First-principles data

Co6NiPd [Fm-3m, no. 225] by r2SCAN → density 9.45 g/cc, energy relative to the most stable decomposition products 60 meV/atom, crystal binding energy relative to isolated atoms 4.59 eV/atom, electronic density of states at the Fermi level N(E_F) 0.75 per eV per atom
alpha-Ga4GeO8, N_O center, site 4i at 0.11 0 0.7 by r2SCAN with HSE06 band edges → (+/0) charge transition level above the VBM 0.63 eV, (+/0) charge transition level below the CBM 3.62 eV, (0/-) charge transition level above the VBM 2.69 eV, (0/-) charge transition level below the CBM 1.56 eV
Rb2SiS3 [C2/m, no. 12], electron transport by r2SCAN+SOC → S at carrier concentration 1e+18 cm⁻³ and T = 300 K -511 μV K⁻¹, S at carrier concentration 1e+19 cm⁻³ and T = 300 K -315 μV K⁻¹, S at carrier concentration 1e+20 cm⁻³ and T = 300 K -136 μV K⁻¹, S at carrier concentration 1e+21 cm⁻³ and T = 300 K -34 μV K⁻¹
CsCl-type MnHg [Pm-3m] by r2SCAN → highest magnetic moment on any atom 4.25 μB, μ_0M 0.00 T, magnitude of the spin polarization at the Fermi level 0.00 %, energy gain of the FM state over the most stable alternative spin configuration -56.1 meV per magnetic atom; vs measured: ordered moment = 3.7 μB (powder, for Mn, neutron diffraction)